{"formula": "alpha-MgH2", "sg": "P42/mnm", "case": "at 2.5 GPa", "experiment": "MgH2 (TiO2 type, P42/mnm) at ambient pressure: bulk modulus = 45 GPa", "xc": "PBEsol", "bulk elastic modulus [GPa]": 60}
{"formula": "HfNi2Si4", "sg": "Cmcm", "xc": "r2SCAN", "calculated density [g/cm³]": 7.06, "formation energy ΔEcp relative to the most competing phases [meV atom⁻¹]": 33, "cohesive energy [eV per atom]": 5.43, "density of states at the Fermi energy [per eV per atom]": 0.25}
{"formula": "beta-O7P2Sn2", "xc": "r2SCAN", "heat of formation [eV per atom]": -2.06}
{"formula": "CaLi2O4Si", "sg": "No. 121", "xc": "PBEsol", "lowest Γ-point phonon frequency excluding acoustic modes (imaginary reported as negative) [cm⁻¹]": 189.2, "mean κ_lat (T = 300 K) [W/(m·K)]": 7.177, "basal-plane (⊥ c) lattice thermal conductivity at T = 300 K [W/(m·K)]": 8.072, "c-axis lattice thermal conductivity at 300 K [W/(m·K)]": 5.386, "directionally averaged lattice thermal conductivity at 300 K without isotope scattering [W/(m·K)]": 7.290}
{"formula": "Li4N4Os", "sg": "No. 137", "xc": "PBE", "average volume per atom [Å³/atom]": 12.5}
{"formula": "B1 CaSe", "xc": "AM05", "electron effective mass m* [m0]": 0.38}
{"formula": "LiPRh2", "sg": "No. 225", "xc": "a learned potential, Reuss's bound at 300 K, on a structure that the potential relaxed and DFT didn't", "MLFF Reuss bound on the bulk modulus at T = 300 K [GPa]": 200.4}
{"formula": "MoTa", "sg": "No. 65", "xc": "PBE", "mean density of states in a window of roughly ±0.4 eV centred on EF [states/eV per atom]": 0.695}
{"formula": "DyIS", "sg": "No. 59", "experiment": "DyIS (hexagonal): density = 5.23 g/cm³ (X-ray density)", "xc": "r²SCAN+D4", "calculated density [g/cm³]": 5.15, "formation energy ΔEcp relative to the most competing phases [meV atom⁻¹]": -12}
{"formula": "MgNb5Zr2", "sg": "No. 123", "xc": "r2SCAN", "magnetic moment [μB/atom]": 0.00}
{"formula": "Pb2PoSe", "sg": "R-3m", "xc": "PBEsol, harmonic", "minimum PBEsol ω_opt at Γ (< 0 if imaginary) [cm⁻¹]": 37, "ω_max(Γ) (PBEsol, no NAC) [cm⁻¹]": 109, "lowest phonon frequency at cell-doubling q-points (PBEsol, negative if imaginary) [cm⁻¹]": 23, "most negative phonon frequency (PBEsol, 0 if no imaginary modes) [cm⁻¹]": 0, "upper edge of the PBEsol phonon spectrum [cm⁻¹]": 135, "PBEsol mean phonon frequency ⟨ω⟩ [cm⁻¹]": 69}
{"formula": "B2BeCo3Ti3", "sg": "No. 189", "xc": "r2SCAN", "calculated density [g/cm³]": 6.16, "formation energy ΔEcp relative to the most competing phases [meV atom⁻¹]": 28, "cohesive energy [eV per atom]": 5.52, "density of states at the Fermi energy [per eV per atom]": 0.37}
{"formula": "Na2Ti5O11", "sg": "C2/m", "xc": "r2SCAN", "remark": "without LO-TO splitting", "highest optical phonon frequency at Γ [cm⁻¹]": 977}
{"formula": "CNb2Si3Ti3", "sg": "No. 193", "xc": "r2SCAN", "magnetic moment [μB/atom]": 0.00}
{"formula": "AsCdNa", "sg": "No. 194", "xc": "r2SCAN", "magnetic moment [μB/atom]": 0.00}
{"formula": "CeV4B4", "sg": "Immm", "xc": "r2SCAN", "average volume per atom [Å³/atom]": 11.1}